r2SCAN+rVV10 predicts that SrKCl3 [#148] has a total magnetic moment per formula unit of 0.00 μB. DFT (r2SCAN) gives B2 MgSc [#221] a total magnetic moment per formula unit of 0.00 μB. r2SCAN-L predicts that MnCo2Ge [Fm-3m] has a total magnetic moment per formula unit of 5.00 μB. r2SCAN+rVV10 gives ruthenium tetrabromide (RuBr4) [#65] a total magnetic moment per formula unit of 0.00 μB. DFT (r2SCAN) gives Pt2TiSc [#8] a total magnetic moment per formula unit of 0.00 μB. r2SCAN+rVV10 predicts that ThLi2N2 [#147] has a total magnetic moment per formula unit of 0.00 μB. r2SCAN+rVV10 predicts that TcTaTi2 [#99] has a total magnetic moment per formula unit of 1.38 μB. r2SCAN+U+rVV10 gives calcite-type vanadium borate a total magnetic moment per formula unit of 2.0 μB. r2SCAN+rVV10 predicts that GeSi5 [C2] has a total magnetic moment per formula unit of 0.00 μB. r2SCANh gives IrReY2CaH12 [#160] a total magnetic moment per formula unit of 0.00 μB. PBE+U predicts that wurtzite MnO [P63mc] has a total magnetic moment per formula unit of 0.00 μB. DFT-PBEsol gives PbSnFe [#46] (remark: another spin order may be lower) a total magnetic moment per formula unit of 1.83 μB. r2SCAN+rVV10 predicts that CuAgSF6 [#63] has a total magnetic moment per formula unit of 0.00 μB. r2SCAN+U predicts that Fe2Ca3O6 [#139] has a total magnetic moment per formula unit of 0.00 μB. DFT (LDA) predicts that SnAlBa3F5 [#166] has a total magnetic moment per formula unit of 0.00 μB. DFT (r2SCAN) gives Gd2Te4SO14 [#2] a total magnetic moment per formula unit of 0.00 μB.